Ga₂Co₂Fe₂NbZr in P-4m2, #115 by r²SCAN+rVV10 -> unit-cell volume (8 atoms) 107.8 Å³
GaIn4As5 in Cm by r²SCAN -> unit-cell volume 545.5 Å³, number of formula units Z 2
NiPdScMg in F-43m, #216 by r²SCAN -> unit-cell volume (16 atoms) 253.2 Å³
Nb3Be3Ga2 in Cmcm by r²SCAN -> unit-cell volume (32 atoms) 428.8 Å³
Sr3Zr2NbO9 in P-3m1 by GGA-PBE -> unit-cell volume (15 atoms) 212.1 Å³, volume per atom 14.14 Å³
B₂O₃ in Cc, #9 by r²SCAN -> unit-cell volume 904.8 Å³, number of atoms in the cell 40
Na₂O in Pn-3m, #224 by LDA -> unit-cell volume 118.3 Å³, number of formula units Z 2
BeCr in P4/mmm, #123 by GGA-PBE -> unit-cell volume 19.88 Å³, number of atoms in the cell 2
Si₃C₂Ge in P3m1, #156 by LDA -> unit-cell volume 153.1 Å³, number of formula units Z 2, volume per atom 12.75 Å³
TaAlCa₂O₆ in P4/mmm, #123 by SevenNet-l3i5 (machine-learned potential) -> unit-cell volume (Z = 1) 118.7 Å³
Cu2O3 in Fdd2 by PET-OMAD-S (machine-learned potential) -> unit-cell volume 389.5 Å³, number of atoms in the cell 40, volume per atom 9.737 Å³
Ga₂Zn in P4/mmm, #123 by r²SCAN -> unit-cell volume (3 atoms) 51.66 Å³